Simulation summary

La8IrGa2 [No. 12] by DFT (r2SCAN) => 4s orbital population per Ga atom (occupied states) 1.2, DOS-weighted average of E − EF over occupied Ga 4s states -5.87 eV, 4p orbital population per Ga atom (occupied states) 2.1, DOS-weighted average of E − EF over occupied Ga 4p states -1.38 eV
Ra2La4CuPtO10 [No. 65] by r2SCAN+U => 5d orbital population per La atom (occupied states) 1.2, occupied La 5d band center relative to the valence band maximum -3.05 eV, 4f orbital population per La atom (occupied states) 0.2, occupied La 4f band center relative to the valence band maximum -2.13 eV, 3d orbital population per Cu atom (occupied states) 9.2, occupied Cu 3d band center relative to the valence band maximum -4.29 eV